Computed values

Compound  Symmetry  Functional  Integrated molar absorption coefficient of the strongest IR line [km/mol per formula unit]  Summed intensity of all IR-active modes per unit volume [km/mol per Å³]  IR intensity ratio I_max/ΣI [%]  Frequency of the highest optical mode at q = 0 neglecting LO–TO splitting [1/cm]
Rb2Ga12Se13  P-6  r2SCAN+rVV10  1479  4.56  40  308